DFT results

Pt4Se3Cl2 [P-3m1, no. 164] by r²SCAN+rVV10 → magnetic moment 0.00 μB/formula unit
Pt3Co3MoTi [P-4m2, no. 115] by r²SCAN-L (remark: another spin order may be lower) → magnetic moment 3.35 μB/formula unit
BiMgSrSb [P4/nmm, no. 129] by r²SCAN+rVV10 → magnetic moment 0.00 μB/formula unit
Fe2NbP2 [I4/mmm, no. 139] by DFT-PBEsol → magnetic moment 0.00 μB/formula unit
ZnPt6Ta [P4/mmm, no. 123] by DFT (r2SCAN) → magnetic moment 0.00 μB/formula unit
AlIn2N3 [Cmc21, no. 36] by DFT (r2SCAN) → magnetic moment 0.00 μB/formula unit
Pd12NiFe3 [P4/mmm, no. 123] by DFT (r2SCAN) → magnetic moment 15.40 μB/formula unit
ZnCo2O4 [I-4] by r²SCAN+U → magnetic moment 0.00 μB/formula unit
InMnBa2O5 [Ima2, no. 46] by r²SCAN+U → magnetic moment 0.00 μB/formula unit
AlSc2Cu3O6 [R-3c, no. 167] by DFT (r2SCAN) → magnetic moment 0.00 μB/formula unit
FeZn5V2 [C222, no. 21] by DFT (LDA) → magnetic moment 0.00 μB/formula unit
Ti2CO [P63/mmc] by DFT (r2SCAN) → magnetic moment 0.00 μB/formula unit
Ni2Cu3Li5O10 [P-1, no. 2] by r²SCAN+U → magnetic moment 0.00 μB/formula unit
Ni2SbTe2 [P63/mmc, no. 194] by r²SCAN+rVV10 → magnetic moment 0.00 μB/formula unit
CaPbS2 [R-3m] by r²SCAN+rVV10 → magnetic moment 0.00 μB/formula unit
ilmenite CdTiO3 [R-3] by r²SCAN+U → magnetic moment 0.00 μB/formula unit